Simulation summary

Formula  Space group  Functional  Remark  Result
BaTa2O6  #63  r2SCAN meta-GGA  -  magnetic moment 0.00 μB per formula unit
NaPrRuH6  P4/nmm  r2SCAN+SOC  another spin order may be lower  total magnetic moment 1.99 μB per formula unit
PbSnTeSe  R3m  r2SCAN+rVV10  -  magnetic moment 0.00 μB/formula unit
CrSbF8  Cmcm  r2SCAN+U  the magnetic order is undecided  total spin moment 3.0 μB per formula unit